Computed values

## Ni-Ag-Au-Zn compound Ni6AgAuZn4 [I4/mmm, tetragonal]
PET-OMat-S (machine-learned potential) results
single-crystal elastic constant C44: 98.14 GPa
ν_VRH: 0.376
aggregate compressional wave velocity V_P: 4.487 km s⁻¹
polycrystalline transverse sound velocity: 2.001 km s⁻¹
θ_D from the mean sound velocity: 287.8 K

## SeS2 [C2, monoclinic]
r2SCAN+rVV10 and r2SCAN results
frequency of the strongest IR mode: 207 cm-1
IR intensity of the most intense mode: 21.3 km/mol
total infrared intensity: 48.2 km/mol
wavenumber of the highest-lying longitudinal polar phonon: 438 cm-1